With r2SCAN, we obtain for monoclinic strontium monosilicide (SrSi) (P2_1/c) a conventional cell volume (Z = 8) of 440.5 Å³.
Calculations on monoclinic Mg2Pd3Sb (C2/m) with PBEsol yield a conventional cell volume (12 atoms) of 196.0 Å³.
Calculations on rhombohedral YZnSbTe (R3m) with r2SCAN+rVV10 yield a conventional cell volume (hexagonal axes) of 367.3 Å³ and a number of atoms in the cell of 12.
With r2SCAN, we obtain for tetragonal La2Pt3AgGa4 (P-4m2) a conventional cell volume of 198.8 Å³ and a number of formula units Z of 1.
Calculations on triclinic Y2Mg3Ge2 (P-1) with r2SCAN yield a conventional cell volume (7 atoms) of 158.4 Å³ and a volume per atom of 22.63 Å³.
With r2SCAN, we obtain for KNaAsH (P3m1) a conventional cell volume (Z = 1) of 98.58 Å³.
With LDA, we obtain for hexagonal chromium dinitride (CrN2) (P-6m2) a conventional cell volume of 22.47 Å³ and a number of formula units Z of 1.
With r2SCAN, we obtain for trigonal Cs3Pb2PaO6 (P-3m1) a conventional cell volume of 277.4 Å³ and a number of formula units Z of 1.
With r2SCAN, we obtain for Sr2H3I (P-3m1) a conventional cell volume of 119.3 Å³ and a number of formula units Z of 1.
With PBEsol, we obtain for triclinic Cu4Zn2Si2Se5S3 (P1) a conventional cell volume of 311.6 Å³ and a number of formula units Z of 1.
With HSE06, we obtain for Ru3Pt2Ni (P4/mmm) a conventional cell volume (6 atoms) of 80.21 Å³ and a volume per atom of 13.37 Å³.
Calculations on BaCr2SnS5 (P21/c) with r2SCAN yield a conventional cell volume (72 atoms) of 1805 Å³.
With r2SCAN, we obtain for NaLaMg7As6 (R3) a conventional cell volume (hexagonal axes) of 1042 Å³ and a number of formula units Z of 3.
Calculations on Ti3VC4 (R-3m) with r2SCAN yield a conventional cell volume (hexagonal axes) of 235.0 Å³, a number of atoms in the cell of 24 and a volume per atom of 9.790 Å³.
With r2SCAN, we obtain for rhombohedral KLi2Sb (R-3m) a conventional cell volume (hexagonal axes, 12 atoms) of 333.9 Å³.
With PBEsol, we obtain for LaO2 (I41/amd) a conventional cell volume of 241.0 Å³ and a number of formula units Z of 4.
With HSE06+D3, we obtain for cotunnite-type tin dichloride a conventional cell volume of 307.9 Å³ and a number of formula units Z of 4.
With SevenNet-l3i5 (machine-learned potential), we obtain for monoclinic GeSi2O6 (C2) a conventional cell volume of 245.7 Å³ and a number of formula units Z of 2.
With PBEsol, we obtain for cubic MgAgBi (F-43m) a conventional cell volume (Z = 4) of 291.7 Å³.
Calculations on rhombohedral Ni4AlGeO8 (R3m) with r2SCAN+U yield a conventional cell volume (hexagonal axes, 42 atoms) of 410.3 Å³.
Calculations on Na2Se2 (P-62m) with r2SCAN+rVV10 yield a conventional cell volume of 304.4 Å³ and a number of atoms in the cell of 12.
Calculations on tetragonal Hf2Au (I4/mmm) with r2SCAN+D4 yield a conventional cell volume of 121.1 Å³ and a number of atoms in the cell of 6.
Calculations on trigonal Sc2YN3 (P-3m1) with PBEsol yield a conventional cell volume (Z = 1) of 73.23 Å³ and a volume per atom of 12.21 Å³.
With PET-OMat-S (machine-learned potential), we obtain for CaAg3Ga2 (P6/mmm) a conventional cell volume (Z = 1) of 123.0 Å³.